Simulation summary

Compound	Symmetry	Functional	CIELAB lightness L*	Redness (a*)	CIE b*	C* value in CIELAB color space
Pt5PbSi	P4/mmm	r2SCAN meta-GGA	83	1	0.00	1
Ni4In	I4/m	r2SCAN meta-GGA	83	0.00	5	5
Sr2Au5Ga3	P-4m2, no. 115	r2SCAN meta-GGA	84	-3	9	9
Sr2RhPt	Amm2, no. 38	r2SCAN meta-GGA	69	3	-3	4